{"compound": "Li5B6C6", "space_group": "P-31m", "method": "GGA-PBE", "volume [Å³/atom]": 8.1}
{"compound": "InAlO3", "space_group": "C2/m", "method": "MACE-MPA-0+D3(BJ) (machine-learned potential)", "lowest optical phonon at the zone centre (negative if imaginary) [cm⁻¹]": 78.51}
{"compound": "NaCrS2 (sodium chromium disulfide)", "space_group": "R3m", "method": "r²SCAN", "formation energy [eV/atom]": -1.25}
{"compound": "Ge8S2Se5Te", "space_group": "Pm", "system": "uniaxially strained by +1% along [100]", "method": "HSE06@PBE", "computed smallest direct gap [eV]": 1.153}
{"compound": "Y2MgB6", "space_group": "R-3m", "method": "GGA-PBE", "density of states within about 0.4 eV of the Fermi level [states/eV per atom]": 0.315, "shear modulus (Hill average) [GPa]": 130.1, "Young's modulus (Hill average) [GPa]": 305.7, "highest zone-centre vibration of the computed cell [cm⁻¹]": 677.6, "energy of mixing from YB2 and MgB2 in the P6/mmm structure [meV/atom]": 33.46, "Poisson's ratio (Hill average)": 0.175}
{"compound": "Zr2Pd3ZnIn2", "space_group": "P-4m2", "method": "r²SCAN", "formation energy [eV/atom]": -0.64}
{"compound": "Zr2CN", "space_group": "R3m", "method": "GGA-PBEsol", "resistivity from phonons at 300 K (in the basal plane) [μΩ cm]": 22.44, "resistivity from phonons at 300 K (along c) [μΩ cm]": 19.74, "electron-phonon coupling constant λ": 0.337, "electrons' mean free path at 300 K [nm]": 7.879}
{"compound": "Cs4UO5", "space_group": "I4", "method": "r²SCAN+rVV10", "formation energy [eV/atom]": -2.42}